Computed values

r²SCAN+U, with HSE06's ε∞ predicts that Li2FeInO4 (space group I-4m2) has a highest vibration at Γ, with the longitudinal shift of 709 cm⁻¹ and a static birefringence of 0.957.
r²SCAN, with HSE06's ε∞ predicts that Ca2LaRuO6 (space group Pc) has a highest vibration at Γ, with the longitudinal shift of 712 cm⁻¹ and a static birefringence of 0.628.
r²SCAN+U, with HSE06's ε∞ gives iron tetrapolyvanadate (space group P2_1/c) a highest vibration at Γ, with the longitudinal shift of 1046 cm⁻¹ and a largest principal refractive index of 2.06.